formula & symmetry & system & functional & remark & result \\
\hline
AgZnAlF$_6$ & P-31c, trigonal & point defect In$_\text{Zn}$ & r2SCAN with HSE06 band edges & further charges may be stable & zero-phonon energy for hole capture at a centre of charge -1 3.10 eV; Franck-Condon shift d$_{FC}$ for capture of a hole by a center of charge -1 1.52 eV; ⟨ħω⟩ (h⁺ capture, initial q = -1) 33 meV; S (Huang–Rhys, lower bound) for h⁺ capture at q = -1 46.8; vertical emission energy for radiative hole capture by the -1 state 1.58 eV \\
HoAl3(BO3)4 & R32 & Si on Al's site & r2SCAN with HSE06 band edges & - & zero-phonon energy for hole capture at a centre of charge 0 6.31 eV; Franck-Condon shift d$_{FC}$ for capture of a hole by a center of charge 0 2.41 eV; ⟨ħω⟩ (h⁺ capture, initial q = 0) 88 meV; S (Huang–Rhys, lower bound) for h⁺ capture at q = 0 27.2; classical hole capture barrier from the configuration coordinate diagram (initial charge 0) 1.58 eV; vertical emission energy for radiative hole capture by the 0 state 3.90 eV \\
tetragonal dysprosium niobate & - & point defect Cl$_\text{O}$ & r2SCAN with HSE06 band edges & - & zero-phonon energy for hole capture at a centre of charge 0 3.87 eV; Franck-Condon shift d$_{FC}$ for capture of a hole by a center of charge 0 0.86 eV; ⟨ħω⟩ (h⁺ capture, initial q = 0) 76 meV; S (Huang–Rhys, lower bound) for h⁺ capture at q = 0 11.3; classical hole capture barrier from the configuration coordinate diagram (initial charge 0) 2.65 eV; vertical emission energy for radiative hole capture by the 0 state 3.01 eV \\
Sc$_6$WO$_{12}$ & R-3, rhombohedral & point defect Sc$_\text{i}$ & r2SCAN with HSE06 band edges & further charges may be stable & zero-phonon energy for hole capture at a centre of charge +2 3.59 eV; Franck-Condon shift d$_{FC}$ for capture of a hole by a center of charge +2 1.37 eV; vertical emission energy for radiative hole capture by the +2 state 2.22 eV; emission FWHM at room temperature for hole capture in charge state +2 0.76 eV \\
olivine-type Mg$_2$GeS$_4$ & - & point defect Mg$_\text{Ge}$ & r2SCAN with HSE06 band edges & further charges may be stable & no-phonon line energy for electron trapping by the defect in charge state +2 1.94 eV \\
Al$_2$(CN$_2$)$_3$ & R-3c, rhombohedral & point defect V$_\text{N}$ & r2SCAN with HSE06 band edges & further charges may be stable & zero-phonon energy for hole capture at a centre of charge 0 3.19 eV; Franck-Condon shift d$_{FC}$ for capture of a hole by a center of charge 0 1.38 eV; ⟨ħω⟩ (h⁺ capture, initial q = 0) 115 meV; classical hole capture barrier from the configuration coordinate diagram (initial charge 0) 0.59 eV; vertical emission energy for radiative hole capture by the 0 state 1.80 eV; emission FWHM at room temperature for hole capture in charge state 0 0.95 eV \\
Mg$_2$(SeO$_3$)F$_2$ & Pnma, orthorhombic & point defect V$_\text{F}$ & r2SCAN with HSE06 band edges & further charges may be stable & zero-phonon energy for hole capture at a centre of charge 0 4.97 eV; Franck-Condon shift d$_{FC}$ for capture of a hole by a center of charge 0 1.48 eV; ⟨ħω⟩ (h⁺ capture, initial q = 0) 52 meV; S (Huang–Rhys, lower bound) for h⁺ capture at q = 0 28.4; classical hole capture barrier from the configuration coordinate diagram (initial charge 0) 2.05 eV; vertical emission energy for radiative hole capture by the 0 state 3.49 eV \\
AgCd$_2$AlS$_4$ & I-42m, tetragonal & point defect Fe$_\text{Al}$ & r2SCAN with HSE06 band edges & - & zero-phonon energy for hole capture at a centre of charge -1 1.97 eV; Franck-Condon shift d$_{FC}$ for capture of a hole by a center of charge -1 0.23 eV; ⟨ħω⟩ (h⁺ capture, initial q = -1) 38 meV; S (Huang–Rhys, lower bound) for h⁺ capture at q = -1 6.1; classical hole capture barrier from the configuration coordinate diagram (initial charge -1) 3.25 eV; vertical emission energy for radiative hole capture by the -1 state 1.74 eV \\
AlSb & F-43m & O on Sb's site & r2SCAN+rVV10 with HSE06 band edges & further charges may be stable & no-phonon line energy for electron trapping by the defect in charge state +1 1.13 eV; E$_{rel}$ (e⁻ capture at q = +1) 0.25 eV; average phonon energy for electron capture in charge state +1 22 meV; HR factor S, lower limit (e⁻ capture, charge state +1) 11.7; classical CC-diagram barrier to nonradiative electron trapping by a defect of charge +1 0.75 eV; E$_{em}$ (radiative e⁻ capture, initial charge +1) 0.87 eV \\
Ag$_2$BeSnS$_4$ & I-4, tetragonal & point defect V$_\text{Sn}$ & r2SCAN with HSE06 band edges & further charges may be stable & zero-phonon energy for hole capture at a centre of charge -1 1.04 eV \\
La$_3$InO$_6$ & Cmc2$_1$, orthorhombic & point defect Mg$_\text{La}$, Wyckoff 8b, (x, y, z) = (0.2, 0.39, 0.04) & r2SCAN with HSE06 band edges & further charges may be stable & no-phonon line energy for electron trapping by the defect in charge state 0 3.10 eV; average phonon energy for electron capture in charge state 0 50 meV \\
InTa(PO$_4$)$_2$(SO$_4$) & Cc, monoclinic & point defect In$_\text{i}$ & r2SCAN with HSE06 band edges & further charges may be stable & no-phonon line energy for electron trapping by the defect in charge state +3 3.32 eV; E$_{rel}$ (e⁻ capture at q = +3) 2.00 eV; average phonon energy for electron capture in charge state +3 43 meV; classical CC-diagram barrier to nonradiative electron trapping by a defect of charge +3 0.22 eV; E$_{em}$ (radiative e⁻ capture, initial charge +3) 1.32 eV; full width at half maximum of the emission band at room temperature for electron capture at charge +3 0.84 eV \\
Sr3P6O6N8 & P-3 & N on O's site & r2SCAN with HSE06 band edges & - & no-phonon line energy for electron trapping by the defect in charge state 0 4.63 eV; E$_{rel}$ (e⁻ capture at q = 0) 1.30 eV; average phonon energy for electron capture in charge state 0 81 meV; HR factor S, lower limit (e⁻ capture, charge state 0) 16.1; E$_{em}$ (radiative e⁻ capture, initial charge 0) 3.32 eV \\
ZnMo$_2$O$_7$ & P2$_1$, monoclinic & point defect F$_\text{O}$, Wyckoff position 2a (0.25, 0.79, 0.41) & r2SCAN with HSE06 band edges & - & zero-phonon energy for hole capture at a centre of charge 0 3.51 eV; Franck-Condon shift d$_{FC}$ for capture of a hole by a center of charge 0 0.79 eV; ⟨ħω⟩ (h⁺ capture, initial q = 0) 89 meV; S (Huang–Rhys, lower bound) for h⁺ capture at q = 0 8.8; classical hole capture barrier from the configuration coordinate diagram (initial charge 0) 2.36 eV; vertical emission energy for radiative hole capture by the 0 state 2.73 eV \\
ScGa$_7$N$_8$ & Cm, monoclinic & point defect N$_\text{Ga}$, Wyckoff 4b, (x, y, z) = (0.34, 0.25, 0.17) & HSE06 & further charges may be stable & zero-phonon energy for hole capture at a centre of charge 0 1.84 eV; Franck-Condon shift d$_{FC}$ for capture of a hole by a center of charge 0 0.77 eV; ⟨ħω⟩ (h⁺ capture, initial q = 0) 47 meV; classical hole capture barrier from the configuration coordinate diagram (initial charge 0) 0.37 eV; vertical emission energy for radiative hole capture by the 0 state 1.07 eV; emission FWHM at room temperature for hole capture in charge state 0 0.53 eV \\
Cu2MgSiTe3S & Cm & Co on Mg's site & r2SCAN+rVV10 with HSE06 band edges & - & zero-phonon energy for hole capture at a centre of charge -1 0.99 eV; Franck-Condon shift d$_{FC}$ for capture of a hole by a center of charge -1 0.15 eV; ⟨ħω⟩ (h⁺ capture, initial q = -1) 27 meV; S (Huang–Rhys, lower bound) for h⁺ capture at q = -1 5.3; classical hole capture barrier from the configuration coordinate diagram (initial charge -1) 1.23 eV; vertical emission energy for radiative hole capture by the -1 state 0.85 eV \\